[r2SCAN0] C2 Si1 Ti3 (space group #194): cell volume = 141.0 Å³, number of formula units Z = 2, volume per atom = 11.75 Å³
[r2SCAN] Ca1 Ga12 Ir6 (space group #166): cell volume (hexagonal axes) = 963.9 Å³, number of atoms in the cell = 57
[PBE] Ge3 Sb4 (space group #227): cell volume (56 atoms) = 1645 Å³
[rSCAN] Sr2CN2H2 (space group P-3m1): cell volume (7 atoms) = 118.1 Å³, volume per atom = 16.88 Å³
[r2SCAN+D3(BJ)-ATM] Al1 As1 O4 (space group #216): cell volume = 475.0 Å³, number of atoms in the cell = 24
[r2SCAN] Hf2 Re1 Rh1 (space group #225): cell volume (Z = 4) = 274.6 Å³, volume per atom = 17.16 Å³
[HSE06+D3] N1 O2 Ti1 Y1 (space group #19): cell volume = 220.8 Å³, number of formula units Z = 4
[r2SCAN] Li1 Ni1 Rh1 Sb1 (space group #129): cell volume (Z = 2) = 110.3 Å³, volume per atom = 13.79 Å³
[r2SCAN] GaAl3O6 (space group P-3m1): cell volume (10 atoms) = 92.90 Å³
[r2SCAN+D3(BJ)+SOC] monoclinic SiAs: cell volume = 543.6 Å³, number of atoms in the cell = 24
[PBEsol] Al1 As1 In1 Sb1 (space group #25): cell volume = 114.0 Å³, number of formula units Z = 1
[r2SCAN] CdO (space group P63/mmc): cell volume = 61.28 Å³, number of atoms in the cell = 4
[r2SCAN] FePd6Pt3 (space group P21/m): cell volume = 296.2 Å³, number of atoms in the cell = 20
[r2SCAN] C2 Lu1 W1 (space group #166): cell volume (hexagonal axes, 12 atoms) = 142.1 Å³, volume per atom = 11.84 Å³
[PBE] Li1 Mg1 (space group #187): cell volume (2 atoms) = 42.52 Å³
[PET-OMAD-S (machine-learned potential)] Co7 Ge6 Zr4 (space group #229): cell volume (34 atoms) = 471.0 Å³
[r2SCAN] C1 Co2 In1 Ru1 (space group #123): cell volume (5 atoms) = 60.50 Å³
[r2SCAN] Hf1 Se1 Si1 (space group #129): cell volume = 108.8 Å³, number of atoms in the cell = 6
[LDA] Bi1 Nb1 Se4 (space group #187): cell volume = 139.2 Å³, number of formula units Z = 1
[r2SCAN+rVV10] CsTl2Bi2Br9 (space group P-3m1): cell volume = 512.3 Å³, number of atoms in the cell = 14
[SCAN] Ba1 Rh1 Ru1 Sn2 (space group #129): cell volume = 230.7 Å³, number of formula units Z = 2
[r2SCAN] K1 Nb2 O6 Sr1 (space group #123): cell volume (Z = 1) = 129.4 Å³
[PBEsol] B2 C2 Mg1 (space group #164): cell volume (Z = 1) = 36.71 Å³
[r2SCAN+D3(BJ)] As1 Ga1 In1 P1 (space group #8): cell volume (16 atoms) = 381.3 Å³